DFT results

At the r²SCAN level, orthorhombic WCrB2 (Amm2, #38) shows a CIE 1976 lightness of 79, a redness (a*) of -2, a b* (CIELAB color) of 4 and a CIELAB chroma C* of 5.
At the r2SCAN+rVV10 level, Ba2BiAs2 (Cmmm) shows a CIE 1976 lightness of 67, a redness (a*) of 5, a b* (CIELAB color) of -6 and a CIELAB chroma C* of 8.
At the r²SCAN level, monoclinic NbAg2Au8 (C2/m, #12) shows a CIE 1976 lightness of 85, a redness (a*) of -3, a b* (CIELAB color) of 1 and a CIELAB chroma C* of 3.
At the r²SCAN level, LaIr12B6 (R-3m) shows a CIE 1976 lightness of 80, a redness (a*) of 1, a b* (CIELAB color) of 1 and a CIELAB chroma C* of 1.
At the r²SCAN level, hexagonal LaRh3Sn2 (P6/mmm, #191) shows a CIE 1976 lightness of 76, a redness (a*) of 14, a b* (CIELAB color) of 1 and a CIELAB chroma C* of 14.
According to r²SCAN, tetragonal Ba2Ga3Ge5 (P-4m2, #115) has a CIE 1976 lightness of 81, a redness (a*) of 1, a b* (CIELAB color) of -2 and a CIELAB chroma C* of 2.
According to r²SCAN, tetragonal MnPdCu2 (P4/mmm, #123) has a CIE 1976 lightness of 83, a redness (a*) of -5, a b* (CIELAB color) of 2 and a CIELAB chroma C* of 6.
According to r²SCAN, cubic MnIr7 (Fm-3m, #225) has a CIE 1976 lightness of 87, a redness (a*) of 2, a b* (CIELAB color) of 1 and a CIELAB chroma C* of 2.
According to r²SCAN, cubic Li15Pd4 (I-43d, #220) has a CIE 1976 lightness of 85, a redness (a*) of 4, a b* (CIELAB color) of 11 and a CIELAB chroma C* of 11.
According to r²SCAN, rhombohedral MgHfAs2 (R-3m, #166) has a CIE 1976 lightness of 73, a redness (a*) of 5, a b* (CIELAB color) of 20 and a CIELAB chroma C* of 21.
At the r²SCAN level, orthorhombic Y2ScRh3 (Cmmm, #65) shows a CIE 1976 lightness of 72, a redness (a*) of 3, a b* (CIELAB color) of 18 and a CIELAB chroma C* of 18.
At the r²SCAN level, orthorhombic Sr4CuAu3 (Pmm2, #25) shows a CIE 1976 lightness of 76, a redness (a*) of 2, a b* (CIELAB color) of 9 and a CIELAB chroma C* of 9.
According to r²SCAN, tetragonal Ta2RuPt (I4/mmm, #139) has a CIE 1976 lightness of 79, a redness (a*) of -2, a b* (CIELAB color) of -4 and a CIELAB chroma C* of 4.
At the r2SCAN+rVV10 level, orthorhombic RbLuCuTe3 (Cmcm, #63) shows a CIE 1976 lightness of 48, a redness (a*) of -2, a b* (CIELAB color) of -13 and a CIELAB chroma C* of 14.
At the r²SCAN level, rhombohedral LaHfPd2 (R-3m, #166) shows a CIE 1976 lightness of 77, a redness (a*) of 3, a b* (CIELAB color) of 9 and a CIELAB chroma C* of 10.
At the r²SCAN level, orthorhombic La3Cu2Al2 (Immm, #71) shows a CIE 1976 lightness of 81, a redness (a*) of -1, a b* (CIELAB color) of 4 and a CIELAB chroma C* of 4.
At the r²SCAN level, cubic ScNbCr4 (F-43m, #216) shows a CIE 1976 lightness of 82, a redness (a*) of -1, a b* (CIELAB color) of 2 and a CIELAB chroma C* of 3.
At the r2SCAN+rVV10 level, tetragonal Ba2Y2Bi2S (I4/mmm, #139) shows a CIE 1976 lightness of 66, a redness (a*) of 1, a b* (CIELAB color) of 0.00 and a CIELAB chroma C* of 1.
At the r²SCAN level, monoclinic Ag5PSe6 (C2/m, #12) shows a CIE 1976 lightness of 62, a redness (a*) of 2, a b* (CIELAB color) of -4 and a CIELAB chroma C* of 5.
At the r²SCAN level, cubic ThV2Al20 (Fd-3m, #227) shows a CIE 1976 lightness of 86, a redness (a*) of -1, a b* (CIELAB color) of 6 and a CIELAB chroma C* of 6.
According to r2SCAN+rVV10, orthorhombic YSb2 (Cmce, #64) has a CIE 1976 lightness of 72, a redness (a*) of 3, a b* (CIELAB color) of 2 and a CIELAB chroma C* of 3.
At the r²SCAN level, NbGe (Cmcm) shows a CIE 1976 lightness of 77, a redness (a*) of -1, a b* (CIELAB color) of 5 and a CIELAB chroma C* of 5.
At the r²SCAN level, tetragonal Co2RuGa3 (P4/mmm, #123) shows a CIE 1976 lightness of 76, a redness (a*) of -1, a b* (CIELAB color) of 8 and a CIELAB chroma C* of 9.
According to r²SCAN, hexagonal MnRh3Ge2 (P63/mmc, #194) has a CIE 1976 lightness of 77, a redness (a*) of 3, a b* (CIELAB color) of 5 and a CIELAB chroma C* of 6.
At the r²SCAN level, cubic Ca3AuO (Pm-3m, #221) shows a CIE 1976 lightness of 53, a redness (a*) of 48, a b* (CIELAB color) of 8 and a CIELAB chroma C* of 49.
According to r2SCAN+rVV10, La2PS (P4/mmm) has a CIE 1976 lightness of 54, a redness (a*) of -3, a b* (CIELAB color) of -6 and a CIELAB chroma C* of 7.
According to r²SCAN, hexagonal YPd3Zn2 (P6/mmm, #191) has a CIE 1976 lightness of 82, a redness (a*) of -2, a b* (CIELAB color) of 0.00 and a CIELAB chroma C* of 2.
According to r²SCAN, rhombohedral Mg4Zn3Ga (R-3m, #166) has a CIE 1976 lightness of 91, a redness (a*) of 10, a b* (CIELAB color) of 4 and a CIELAB chroma C* of 11.
At the r2SCAN+rVV10 level, rhombohedral antimony (R-3m, #166) shows a CIE 1976 lightness of 89, a redness (a*) of -2, a b* (CIELAB color) of -3 and a CIELAB chroma C* of 4.
According to r²SCAN, tetragonal CaIrGa5 (P4/mmm, #123) has a CIE 1976 lightness of 83, a redness (a*) of 3, a b* (CIELAB color) of 7 and a CIELAB chroma C* of 7.
At the r²SCAN level, Ca4InGa2 (R-3m) shows a CIE 1976 lightness of 82, a redness (a*) of 1, a b* (CIELAB color) of 2 and a CIELAB chroma C* of 2.
According to r²SCAN, GaAl7 (Fm-3m) has a CIE 1976 lightness of 96, a redness (a*) of 0.00, a b* (CIELAB color) of -1 and a CIELAB chroma C* of 1.